Calculated properties

cubic Ti3Ta5V16 (space group P-43m) | DFT (r2SCAN) | cell volume V (24 atoms) 356.4 Å³
WSeTe (space group R3m) | PBE+D3(BJ) | unit-cell volume (hexagonal axes, Z = 3) 197.7 Å³
cubic MgCd3Se4 (space group P-43m) | PET-OMAD-S (machine-learned potential) | volume of the unit cell (8 atoms) 221.1 Å³
Sr2CaTi3O9 (space group P4/mmm) | PET-MAD-S 1.6 (machine-learned potential) | conventional cell volume 176.2 Å³ | number of formula units Z 1 | volume per atom 11.75 Å³
tetragonal Na2CoH5 (space group P4/mmm) | DFT (r2SCAN) | unit cell volume (Z = 1) 81.76 Å³
tetragonal Na3Br (space group P4/nmm) | r2SCAN+rVV10 | unit cell volume (Z = 2) 264.4 Å³
CaSr3S4 (space group Cmmm) | hybrid DFT (HSE06) | volume of the conventional unit cell 422.4 Å³ | number of formula units Z 2
BaLaF5 (space group C2/c) | DFT (r2SCAN) | unit cell volume (28 atoms) 462.6 Å³
orthorhombic GaAsO4 (space group Cmmm) | DFT (r2SCAN) | volume of the unit cell 114.5 Å³ | number of formula units Z 2
tetragonal MoSn2 (space group I4/mcm) | DFT (r2SCAN) | unit cell volume 249.2 Å³ | number of formula units Z 4
orthorhombic LaRuC2 (space group Cmcm) | DFT (r2SCAN) | cell volume V (Z = 4) 229.4 Å³ | volume per atom 14.34 Å³
orthorhombic Nb5Al (space group Cmmm) | DFT (r2SCAN) | cell volume 211.8 Å³ | number of formula units Z 2
monoclinic V2S5 (space group C2/c) | DFT (PBEsol) | volume of the conventional unit cell 485.5 Å³ | number of formula units Z 4
monoclinic Ge2In2STe4 (space group Cm) | DFT (PBEsol) | unit cell volume 490.0 Å³ | number of formula units Z 2
orthorhombic Sr3CaSc2Ag8Ge6 (space group Fmm2) | DFT (r2SCAN) | conventional cell volume 1762 Å³ | number of atoms in the cell 80 | volume per atom 22.03 Å³
tetragonal Pt5TlAs (space group P4/mmm) | AM05 | unit cell volume 114.6 Å³ | number of formula units Z 1
monoclinic Ba2H6CoO6 (space group P21/c) | SevenNet-l3i5 (machine-learned potential) | cell volume V (30 atoms) 333.1 Å³
orthorhombic MoCoNi2Si5 (space group Imm2) | PET-OMat-S (machine-learned potential) | cell volume V (Z = 2) 245.4 Å³ | volume per atom 13.63 Å³
Ag4Hg (space group Immm) | hybrid DFT (HSE06) | unit cell volume (Z = 2) 184.8 Å³ | volume per atom 18.48 Å³
MnFePt3Ni3 (space group P-4m2) | DFT (r2SCAN) | unit cell volume (8 atoms) 104.5 Å³
tetragonal AgCuCdSnS4 (space group I-4) | DFT (PBEsol) | unit cell volume (Z = 2) 354.5 Å³ | volume per atom 22.15 Å³
In3AlGaN2Sb3 (space group Cm) | SevenNet-l3i5 (machine-learned potential) (remark: doubtful: it relaxed to a cell whose proportions differ from the given one's by over 8%) | volume of the conventional unit cell 494.7 Å³ | number of formula units Z 2
monoclinic SnGe (space group Cm) | DFT (r2SCAN) | unit cell volume 462.1 Å³ | number of formula units Z 8 | volume per atom 28.88 Å³
orthorhombic BaSn3S4 (space group Cmmm) | PET-OMat-S (machine-learned potential) | conventional cell volume (Z = 2) 437.1 Å³ | volume per atom 27.32 Å³